r²SCAN+rVV10 shifted to the HSE06 gap predicts that FrYSe₄ [No. 125] has an ordinary refractive index at 589 nm of 3.03 and an index of refraction along c at a wavelength of 589 nm of 2.39.
DFT (LDA) predicts that Lu₂S₂Te [No. 71] (remark: doubtful: it includes the strain energy of another functional's geometry) has an enthalpy of formation of -1.84 eV/atom.
DFT (r2SCAN) predicts that Mn₂Pd₅Cu [No. 139] has a modulus of rigidity (G) of 61 GPa and an elastic modulus (E) of 163 GPa.
DFT (r2SCAN) predicts that CaZrCo₄P₄ [No. 123] has a fractional change in magnetic moment per fractional change in volume of 1.20 and a B of 148 GPa.
r²SCAN + SOC gives CsCeCuS₃ [No. 63] (remark: The undoped crystal's own electrons and holes change the coefficient by 10 μV/K or more up to 10¹⁸ per cm³ at 600 K and up to 10¹⁹ at 900 K, and the second set's often at heavier doping and lower temperature too. Those values hang on the gap, and on giving electrons and holes the same relaxation time. r2SCAN usually makes a gap too narrow) a relaxation-time-normalized electrical conductivity of the undoped crystal parallel to the a axis at 600 K of 0.021 ×10¹⁸ per Ω m s, a relaxation-time-normalized electrical conductivity of the undoped crystal parallel to the a axis at 900 K of 0.34 ×10¹⁸ per Ω m s, an undoped electrical conductivity over relaxation time along the b axis at 600 K of 0.0045 ×10¹⁸ per Ω m s and an undoped electrical conductivity over relaxation time along the b axis at 900 K of 0.046 ×10¹⁸ per Ω m s.
hybrid DFT (HSE06) gives marcasite-type CrSb₂ (based on the r2SCAN crystal structure) a calculated bandgap energy of 0.00 eV. When CrSb2 (Pnnm) is measured, the band gap is 0.14 eV (200 to 260 K, thermal gap, resistivity versus temperature).
r²SCAN+U predicts that Ba2CrZrO6 [I4/mmm] has a magnetic moment per atom of 0.00 μ_B/atom.
DFT (r2SCAN) predicts that LaTiSbO6 [P312] has a constant-volume specific heat capacity at 298 K of 0.420 J/g·K.
DFT-PBEsol gives a neutral N vacancy (site 4 of 4) in Sn₃Ge₂SiN₈ [No. 160] (cell size N_atoms = 56) (remark: doubtful: the moment doesn't fit the electron count, so bands are partly filled on this k-mesh) a net spin magnetisation per cell of 0.750 Bohr magnetons and a maximum local spin moment of 0.077 Bohr magnetons.
r²SCAN+U predicts that TlBi2FeO6 [P21/c] has a magnetic moment per atom of 0.00 μ_B/atom.
LMBJ predicts that LaIn₂BiS₄ [No. 10] has a direction-averaged hole mass m_h (harmonic mean) of 0.548 m_0.
HSE06 + SOC predicts that GaAs/In0.125Al0.1875Ga0.6875As0.625P0.375 on GaAs(001) has a conduction band step from GaAs to In₀.₁₂₅Al₀.₁₈₇₅Ga₀.₆₈₇₅As₀.₆₂₅P₀.₃₇₅ of 0.241 eV, a valence band step from In₀.₁₂₅Al₀.₁₈₇₅Ga₀.₆₈₇₅As₀.₆₂₅P₀.₃₇₅ to GaAs of 0.237 eV, a calculated E_g(GaAs) of 1.30 eV and a calculated E_g(In₀.₁₂₅Al₀.₁₈₇₅Ga₀.₆₈₇₅As₀.₆₂₅P₀.₃₇₅) of 1.78 eV.
DFT (r2SCAN) predicts that Ga₇Ge₂ [No. 139] has a magnetic moment per atom of 0.00 μ_B/atom.
DFT (r2SCAN) predicts that Hf3NiIr2Ga2Al [Amm2] has an average interband ε₂ between 800 and 2500 nm of 26.
hybrid DFT (HSE06) predicts that O at an interstitial site neighboring Al on a lattice site in diamond cubic Si has a binding energy E_b (energy cost of separating the pair) for Fermi level at the valence band maximum of 0.52 eV, a binding energy E_b (energy cost of separating the pair) for Fermi level in the middle of the gap of 0.02 eV, a binding energy E_b (energy cost of separating the pair) for Fermi level at the conduction band minimum of 0.02 eV and a binding energy E_b (energy cost of separating the pair) for neutral defects of 0.21 eV.
hybrid DFT (HSE06) predicts that Sr₂NbN₃ [No. 15] has a calculated largest energy gap near the Fermi level of 3.420 eV and a calculated energy gap between occupied and unoccupied states of 3.420 eV.
r²SCAN+rVV10 with HSE06 band edges predicts that the single-layer SnS₂/Pt(111) interface (remark: this method failed a lab check: a barrier's change between two contacts, against spectra) has a Schottky barrier height for electrons of 0.306 eV and a Schottky barrier height for holes of 2.158 eV.
DFT (r2SCAN) predicts that Mo2Mn2CuAl2B2 [Cmmm] has a bulk modulus of 164 GPa.
r²SCAN+rVV10 predicts that PuI₃Br [No. 74] has a plutonium 6d occupation number per atom of 2.3, a plutonium 5f occupation number per atom of 5.1, a plutonium 5f band centre (filled states only, valence band top at zero) of -1.43 eV, an iodine 5p occupation number per atom of 5.1, an iodine 5p band centre (filled states only, valence band top at zero) of -1.51 eV and a bromine 4p occupation number per atom of 5.2.
DFT (r2SCAN) gives CuAlTeS [No. 24] a phonon contribution to the Helmholtz free energy (T = 50 K) of 36 meV/atom, a phonon contribution to the Helmholtz free energy (T = 100 K) of 32 meV/atom, a phonon contribution to the Helmholtz free energy (T = 200 K) of 13 meV/atom, a phonon contribution to the Helmholtz free energy (T = 298 K) of -16 meV/atom, a phonon contribution to the Helmholtz free energy (T = 600 K) of -147 meV/atom and a phonon contribution to the Helmholtz free energy (T = 1000 K) of -380 meV/atom.
PET-OMAD-S (machine-learned potential) gives ZrNb₂Al [No. 123] a Hill-averaged shear modulus G_H of 50.47 GPa, a VRH Young's modulus of 132.5 GPa, an elastic stiffness c11 of 165.8 GPa, an elastic stiffness c12 of 121.9 GPa, an elastic stiffness c13 of 65.49 GPa and an elastic stiffness c33 of 221.4 GPa.
DFT (r2SCAN) gives MgNiPd₂ [No. 123] an enthalpy of formation of -0.35 eV/atom.
DFT (r2SCAN) gives La3Rh4Sn2 [C2/m] an average volume per atom of 22.8 Å^3/atom.
r²SCAN+rVV10 with HSE06 band edges predicts that fcc Ni(111) deposited on rock-salt NiO(100) (remark: this method failed a lab check: a barrier's change between two metals on one substrate) has a Schottky barrier height for electrons of 2.46 eV and a Schottky barrier height for holes of 2.16 eV.
r²SCAN+rVV10 predicts that Rh(111) on CaWO4(001) (scheelite structure) (remark: this method failed a lab check: a work of adhesion's change between two substrates) has a reversible work per unit area to separate the interface into two free surfaces of 0.82 J/m^2, a min(W_sep, 2γ_metal) of 0.82 J/m^2 and a θ_c of 134 deg.
DFT (r2SCAN) gives ZnAl₅S₈ [No. 216] an imaginary part of the interband dielectric function at 0.5 eV of 6.1, an imaginary part of the interband dielectric function at 0.75 eV of 2.9, an imaginary part of the interband dielectric function at 1 eV of 1.4, an imaginary part of the interband dielectric function at 1.25 eV of 0.28, an imaginary part of the interband dielectric function at 1.5 eV of 0.07 and an imaginary part of the interband dielectric function at 2 eV of 0.18.
r²SCAN+rVV10 gives MgNi₂Bi [No. 147] an enthalpy of formation of -0.06 eV/atom.
DFT (r2SCAN) predicts that La₂Rh₄AuSb₃ [No. 115] has an electronic density of states at the Fermi level N(E_F) of 0.47 per eV per atom.
r²SCAN+rVV10 gives Mg₄ZnO₄(OH)₂ [No. 164] a DOS effective mass m_d* of the conduction band of 0.40 m_0, an effective density of states in the conduction band at 300 K of 6.3e+18 per cm³, an energy distance from the lowest conduction band to the next of 0.69 eV, an effective mass of a hole (m*_h) of 3.2 m_0, a m*_DOS,h of 5.5 m_0 and an effective density of states in the valence band at 300 K of 3.2e+20 per cm³.
r²SCAN with HSE06 band edges predicts that a MgCu₂ contact on AlAs(001) (remark: this method failed its lab check) has a Schottky barrier height for electrons of 0.67 eV and a Schottky barrier height for holes of 1.33 eV.
DFT (r2SCAN) predicts that Fe₇₇B₁₃Co₁₀ metallic glass (remark: a learned potential made the glass) has a harmonic lattice specific heat C_V at 500 K of 0.470 J/g·K and a harmonic lattice specific heat C_V at 600 K of 0.477 J/g·K.
DFT (r2SCAN) gives Mg₃NbPt₁₂ [No. 123] a second-order elastic constant C11 of 313 GPa, a second-order elastic constant C12 of 173 GPa, a second-order elastic constant C13 of 174 GPa, a second-order elastic constant C33 of 305 GPa, a second-order elastic constant C44 of 117 GPa and a second-order elastic constant C66 of 120 GPa.